Calculated properties

Q: What does r²SCAN give for Pd7Sn in Fm-3m, No. 225?
A: The colour CIELAB (L*) is 84, the colour CIELAB (a*) is 1, the colour CIELAB (b*) is 8 and the colour CIELAB (C*) is 8.

Q: What does r²SCAN give for NbMnRuSn in F-43m?
A: The colour CIELAB (L*) is 76, the colour CIELAB (a*) is 1, the colour CIELAB (b*) is -2 and the colour CIELAB (C*) is 2.

Q: What does r2SCAN+rVV10 give for SbAs3 in R3m, No. 160?
A: The colour CIELAB (L*) is 81, the colour CIELAB (a*) is 1, the colour CIELAB (b*) is -3 and the colour CIELAB (C*) is 3.

Task: estimate the r²SCAN result for Ca4CuAuN2 in Amm2, No. 38.
Answer: colour CIELAB (L*) 71, colour CIELAB (a*) 5, colour CIELAB (b*) -3 and colour CIELAB (C*) 5

Task: estimate the r²SCAN result for Sr4Ca4Mg in I4/mmm, No. 139.
Answer: colour CIELAB (L*) 89, colour CIELAB (a*) -4, colour CIELAB (b*) 12 and colour CIELAB (C*) 13

Task: estimate the r²SCAN result for Zr2TeSe in P4mm, No. 99.
Answer: colour CIELAB (L*) 74, colour CIELAB (a*) -2, colour CIELAB (b*) 7 and colour CIELAB (C*) 7

Q: What does r²SCAN give for BaPtCu2 in R3m, No. 160?
A: The colour CIELAB (L*) is 74, the colour CIELAB (a*) is -1, the colour CIELAB (b*) is -1 and the colour CIELAB (C*) is 2.

Q: What does r²SCAN give for Hf2CrNi in P4/mmm, No. 123?
A: The colour CIELAB (L*) is 75, the colour CIELAB (a*) is 3, the colour CIELAB (b*) is 3 and the colour CIELAB (C*) is 4.

Q: What does r²SCAN give for BaIn2Sn2 in I4/mmm, No. 139?
A: The colour CIELAB (L*) is 81, the colour CIELAB (a*) is 1, the colour CIELAB (b*) is -2 and the colour CIELAB (C*) is 3.

Q: What does r²SCAN give for La3Au4In4 in Immm, No. 71?
A: The colour CIELAB (L*) is 80, the colour CIELAB (a*) is -1, the colour CIELAB (b*) is 0.00 and the colour CIELAB (C*) is 1.

Q: What does r²SCAN give for Sc5RhAl4 in P4/mmm?
A: The colour CIELAB (L*) is 81, the colour CIELAB (a*) is -1, the colour CIELAB (b*) is 6 and the colour CIELAB (C*) is 6.

Q: What does r²SCAN give for Ca3Ag2Sn in P4/mmm, No. 123?
A: The colour CIELAB (L*) is 82, the colour CIELAB (a*) is 4, the colour CIELAB (b*) is 14 and the colour CIELAB (C*) is 15.